Computed values

With r2SCAN+D3(BJ), we obtain for a Ru substitutional on Mg in magnesium metasilicate post-perovskite (1 of 12 replaced) a theoretical widest gap near the Fermi level of 2.469 eV and a theoretical gap between filled and empty levels of 2.469 eV. Experiment gives undoped MgSiO3 (enstatite, Pbca) a band gap of 8.8 eV (300 K, normal-incidence specular reflectance).